First-principles data

Q: What does DFT-HSE06 give for rhombohedral Sr3Ca3TiS8 (space group R-3m)?
A: The theoretical band gap is 2.56 eV.

Q: What does DFT-HSE06 give for rhombohedral Cs2LiGa3F12 (space group R-3m)?
A: The theoretical band gap is 8.04 eV.

Q: What does optB86b-vdW give for tetragonal SnF4 (space group I4/mmm)?
A: The theoretical band gap is 3.23 eV.

Q: What does DD-PBE0 give for rhombohedral CsRbSn2O3 (space group R-3m)?
A: The theoretical band gap is 2.22 eV.

Task: estimate the DFT-HSE06 result for Sr2SeS (space group R-3m).
Answer: theoretical band gap 3.19 eV

Q: What does DFT-r2SCAN give for rhombohedral Zr2IrRu3 (space group R-3m) (+1.5% (0001) biaxial strain)?
A: The theoretical band gap is 0.00 eV.

Q: What does TASK give for monoclinic MgGaTlSe2Te2 (space group C2) ([001]–[010] shear strain: +4.5%)?
A: The theoretical band gap is 1.14 eV.

Q: What does rSCAN give for tetragonal Sr4GeS5 (space group I4) (pressure: 2 GPa)?
A: The theoretical band gap is 2.64 eV.

Q: What does DFT-HSE06 give for orthorhombic LaTaN2O (space group Fmmm) (biaxially strained by +1.5% in the (100) plane, cell otherwise fixed)?
A: The theoretical band gap is 1.59 eV.
In experiments on unstrained LaTaN2O (perovskite), the optical gap is 2.0 eV (powder, 298 K, diffuse reflectance onset).

Task: estimate the DFT-HSE06 result for rhombohedral BaCa2MnPHF4 (space group R3m).
Answer: theoretical band gap 2.70 eV

Task: estimate the DFT-HSE06 result for rhombohedral Sr2PtLi (space group R3m).
Answer: theoretical band gap 0.00 eV

Q: What does DFT-r2SCAN give for Ca5Rh2 (space group C2/c)?
A: The theoretical band gap is 0.00 eV.

Q: What does DFT-HSE06 give for tetragonal Ag3Hg2In3Te8 (space group P-4)?
A: The theoretical band gap is 0.69 eV.

Q: What does WC give for trigonal CoAu2In2 (space group P3m1)?
A: The theoretical band gap is 0.00 eV.

Task: estimate the DFT-HSE06 result for rhombohedral HgAl2O(BO3)2 (space group R32).
Answer: theoretical band gap 4.16 eV

Q: What does DFT-PBEsol give for Fr2AsOF5 (space group I4mm) (-2.4% uniaxial strain along [110], other dimensions held)?
A: The theoretical band gap is 3.06 eV.